| crystal | space group | system | method | remark | result |
|---|---|---|---|---|---|
| a-Ho0.6Al0.4O1.5 on 3C-SiC | - | - | DFT (r2SCAN) | a learned potential made the glass; this method failed its lab check | gate dielectric density 6.578 g/cm³; electronic dielectric constant of the gate insulator 3.367 |
| Mg-Pd-Pt compound Mg5Pd4Pt | P4/mmm | +3.38% [100]/[001] shear strain | N12-SX | doubtful | DOS within ~0.2 eV of E_F 0.209 states/eV per atom |